C₁₀H₁₄Cd₂Cl₄CuN₄O₈ in P-1, #2
functional: r²SCAN+rVV10
net moment: 1.00 μB per formula unit

Pd₂KCsSe₄ in C222₁, #20
functional: r²SCAN+rVV10
net magnetic moment per formula unit: 0.00 μB

UIrAl in P-62m
functional: r²SCAN
total spin moment: 0.00 μB per formula unit

Mn₂ZrSi₂ in I4/mmm, #139
functional: r²SCAN
magnetic moment per formula unit: 4.5 μB

iron digermanide in I4/mcm, #140
functional: B3LYP
remark: in its own antiferromagnetic order
net moment: 0.00 μB/formula unit

Pb₅TeO₈ in P2₁/c, #14
functional: HSE06
magnetic moment: 0.00 μB/formula unit

Hf₄Ge₅Te₃ in C2/m, #12
functional: r²SCAN
magnetic moment per formula unit: 0.00 μB

MgAg5Zn4 in P4/mmm
functional: r²SCAN
magnetic moment per formula unit: 0.00 μB